Calculated properties

## lanthanum thorium oxide (La2Th2O7) (No. 227)
r2SCAN+rVV10 results
conventional cell volume: 1463 Å³
number of atoms in the cell: 88